Computed values

Compound  Symmetry  Functional  Remark  Total magnetic moment per formula unit [μB]
S3O3F8  P1  r²SCAN+D4  -  0.00
trigonal Ce(HPO3)2  P-3m1, trigonal  r²SCAN+rVV10  -  0.00
tetragonal ErNi4P2  P42/mnm, tetragonal  DFT (r2SCAN)  4f moments left out  0.00
InRuO4  P21/c  DFT (r2SCAN)  -  0.00
tetragonal GdMnRuGe2  I-4m2, tetragonal  SOGGA11  another spin order may be lower  4.35
orthorhombic Cs2ZrAs2  Ibam, orthorhombic  r²SCAN+rVV10  -  0.00
monoclinic CaGa2O4  P21/c, monoclinic  r²SCANh  -  0.00
triclinic SrNi2(PO4)2  P-1, triclinic  r²SCAN+U  -  0.00
orthorhombic MnCo5Pt4  Cmcm, orthorhombic  DFT (r2SCAN)  -  15.01
tetragonal CaFe2Si2  I4/mmm, tetragonal  DFT (r2SCAN)  -  0.00
monoclinic Pb2V3O8  C2/m, monoclinic  hybrid DFT (HSE06)  another spin order may be lower  3.00
TiAlCoCu2  Cmcm  WC  another spin order may be lower  0.81